Computed values

r²SCAN+U run on Sr3Fe2GaO9 [P-3m1] finished: N(E_F) = 0.25 per eV per atom
r²SCAN+rVV10 run on Y6Bi3Sb2Te [C2/m] finished: N(E_F) = 0.19 per eV per atom
r²SCAN+rVV10 run on Sr6P3F [Cmc21] finished: N(E_F) = 0.33 per eV per atom
r2SCAN run on Al5PdCoSr [Imm2] finished: N(E_F) = 0.47 per eV per atom
r2SCAN run on W2Ca2N5 [C2/m] finished: N(E_F) = 0.15 per eV per atom
r2SCAN run on Pt7MnSb2 [I4/mmm] finished: N(E_F) = 0.44 per eV per atom
r2SCAN run on ZrTiAuIn [P4mm] finished: N(E_F) = 0.75 per eV per atom
r2SCAN run on RhZrB4 [Pbam] finished: N(E_F) = 0.30 per eV per atom
r2SCAN run on In6Pd5 [Immm] finished: N(E_F) = 0.29 per eV per atom
r2SCAN run on CuDySi [P63/mmc] finished: N(E_F) = 0.37 per eV per atom
r2SCAN run on NiHf2P2 [P63/mmc] finished: N(E_F) = 0.14 per eV per atom
r2SCAN run on HgK [P-1] finished: N(E_F) = 0.36 per eV per atom
r2SCAN run on Au2PtCa [P4/mmm] finished: N(E_F) = 0.16 per eV per atom
r2SCAN run on Rh14FeMg [P4/mmm] finished: N(E_F) = 1.05 per eV per atom
r2SCAN run on Zn3Ru [Pm-3m] finished: N(E_F) = 0.33 per eV per atom
r2SCAN run on YZr2Nb [P4/mmm] finished: N(E_F) = 1.17 per eV per atom
r2SCAN run on U4RhGa12 [Im-3m] finished: N(E_F) = 0.28 per eV per atom
r2SCAN run on AgScLa [P4/nmm] finished: N(E_F) = 0.94 per eV per atom
r2SCAN run on Be8Os3Ti [P3m1] finished: N(E_F) = 0.36 per eV per atom
r2SCAN run on Au2Pt15La2 [R-3m] finished: N(E_F) = 0.71 per eV per atom
r²SCAN+rVV10 run on PtRhLa4Te2 [P2/m] finished: N(E_F) = 0.75 per eV per atom
r2SCAN run on Al2GaCu [Cmcm] finished: N(E_F) = 0.34 per eV per atom
r2SCAN run on La3Au2Sn4 [C2/m] finished: N(E_F) = 0.52 per eV per atom
r2SCAN run on Pt13Ag3 [Amm2] finished: N(E_F) = 1.26 per eV per atom
r2SCAN run on AlCa2Ge3 [Pnma] finished: N(E_F) = 0.18 per eV per atom
r2SCAN run on Ac3V2N6 [I4/mmm] finished: N(E_F) = 0.23 per eV per atom
r2SCAN run on Sn6Mn6Tb [P6/mmm] finished: N(E_F) = 0.62 per eV per atom
r2SCAN run on Al4PtSc [Cmcm] finished: N(E_F) = 0.29 per eV per atom
r2SCAN run on Zn2Co [Cmcm] finished: N(E_F) = 0.24 per eV per atom
r2SCAN run on Al2Mn2LaC [P4/mmm] finished: N(E_F) = 0.38 per eV per atom
r2SCAN run on CuFe4Zr5 [P4/mmm] finished: N(E_F) = 0.77 per eV per atom
r2SCAN run on Ca8B3N8 [C2/m] finished: N(E_F) = 0.073 per eV per atom